crystal; space group; functional; result
K2NiWO2(PO4)2; P41212; r2SCAN+U; "principal EFG component Vzz at the K site -3.21 ×10²¹ V/m²; EFG asymmetry parameter η at the K site 0.58; absolute value of eQV_zz/h at the potassium nucleus 4.68 MHz; highest ν_NQR(K) 2.46 MHz; principal EFG component Vzz at the Ni site 2.15 ×10²¹ V/m²; EFG asymmetry parameter η at the Ni site 0.13"
TbNiAl2; Cmcm; r2SCAN meta-GGA; "principal EFG component Vzz at the Ni site 2.99 ×10²¹ V/m²; EFG asymmetry parameter η at the Ni site 0.18; absolute value of eQV_zz/h at the nickel nucleus 11.7 MHz; highest ν_NQR(Ni) 5.89 MHz; principal EFG component Vzz at the Al site 2.21 ×10²¹ V/m²; EFG asymmetry parameter η at the Al site 0.16"
Bi2MgAlO6; P21/c; r2SCAN meta-GGA; "principal EFG component Vzz at the Bi site -14.5 ×10²¹ V/m²; EFG asymmetry parameter η at the Bi site 0.26; absolute value of eQV_zz/h at the bismuth nucleus 148 MHz; highest ν_NQR(Bi) 24.6 MHz; principal EFG component Vzz at the Mg site 0.34 ×10²¹ V/m²; EFG asymmetry parameter η at the Mg site 0.96"
FeInCrF6; C2; r2SCAN+U; "principal EFG component Vzz at the Cr site 0.65 ×10²¹ V/m²; EFG asymmetry parameter η at the Cr site 0.34; absolute value of eQV_zz/h at the chromium nucleus 2.35 MHz; highest ν_NQR(Cr) 1.20 MHz"
Na2V(CO3)(PO4); P21; r2SCAN+U; "principal EFG component Vzz at the P site -0.85 ×10²¹ V/m²; EFG asymmetry parameter η at the P site 0.34"
LaBrCl2; P21/m; r2SCAN+rVV10; "principal EFG component Vzz at the La site -2.99 ×10²¹ V/m²; EFG asymmetry parameter η at the La site 0.74; absolute value of eQV_zz/h at the lanthanum nucleus 14.9 MHz; highest ν_NQR(La) 3.01 MHz; principal EFG component Vzz at the Br site -6.87 ×10²¹ V/m²; EFG asymmetry parameter η at the Br site 0.68"
CoCuGa2; P4/mmm; r2SCAN meta-GGA; "principal EFG component Vzz at the Co site -1.03 ×10²¹ V/m²; EFG asymmetry parameter η at the Co site 0.00; absolute value of eQV_zz/h at the cobalt nucleus 10.5 MHz; highest ν_NQR(Co) 2.24 MHz; principal EFG component Vzz at the Cu site -2.33 ×10²¹ V/m²; EFG asymmetry parameter η at the Cu site 0.00"
CaAg2Sn; Pmmn; r2SCAN meta-GGA; "principal EFG component Vzz at the Sn site -7.96 ×10²¹ V/m²; EFG asymmetry parameter η at the Sn site 0.23"
Gd(OH)2Cl; P21/m; r2SCAN meta-GGA; "principal EFG component Vzz at the Gd site 15.6 ×10²¹ V/m²; EFG asymmetry parameter η at the Gd site 0.06; absolute value of eQV_zz/h at the gadolinium nucleus 480 MHz; highest ν_NQR(Gd) 240 MHz; principal EFG component Vzz at the Cl site -3.48 ×10²¹ V/m²; EFG asymmetry parameter η at the Cl site 0.78"
alpha-TiPt; -; r2SCAN meta-GGA; "principal EFG component Vzz at the Ti site -0.55 ×10²¹ V/m²; EFG asymmetry parameter η at the Ti site 0.98; absolute value of eQV_zz/h at the titanium nucleus 3.28 MHz; highest ν_NQR(Ti) 0.630 MHz"
La8Ir3Te4S; R-3m; r2SCAN+rVV10; "principal EFG component Vzz at the S site 0.28 ×10²¹ V/m²; EFG asymmetry parameter η at the S site 0.00; absolute value of eQV_zz/h at the sulfur nucleus 0.466 MHz; highest ν_NQR(S) 0.233 MHz"
AcZn2PN4; I-42m; r2SCAN meta-GGA; "principal EFG component Vzz at the P site -0.29 ×10²¹ V/m²; EFG asymmetry parameter η at the P site 0.00; principal EFG component Vzz at the N site -4.81 ×10²¹ V/m²; EFG asymmetry parameter η at the N site 0.16; absolute value of eQV_zz/h at the nitrogen nucleus 2.38 MHz; highest ν_NQR(N) 1.88 MHz"
RbPbCuF6; Imma; r2SCAN+U; "principal EFG component Vzz at the Rb site 3.71 ×10²¹ V/m²; EFG asymmetry parameter η at the Rb site 0.98; absolute value of eQV_zz/h at the rubidium nucleus 12.0 MHz; highest ν_NQR(Rb) 6.89 MHz; principal EFG component Vzz at the Pb site -18.1 ×10²¹ V/m²; EFG asymmetry parameter η at the Pb site 0.99"
NaTlSiO4; Pnma; r2SCAN meta-GGA; "principal EFG component Vzz at the Si site -1.66 ×10²¹ V/m²; EFG asymmetry parameter η at the Si site 0.71"
MoRhSi; Pnma; r2SCAN meta-GGA; "principal EFG component Vzz at the Si site 0.79 ×10²¹ V/m²; EFG asymmetry parameter η at the Si site 0.44"
Sc2Pd2Au; P4/mbm; r2SCAN meta-GGA; "principal EFG component Vzz at the Sc site 2.34 ×10²¹ V/m²; EFG asymmetry parameter η at the Sc site 0.11; absolute value of eQV_zz/h at the scandium nucleus 12.5 MHz; highest ν_NQR(Sc) 2.67 MHz; principal EFG component Vzz at the Pd site 10.7 ×10²¹ V/m²; EFG asymmetry parameter η at the Pd site 0.55"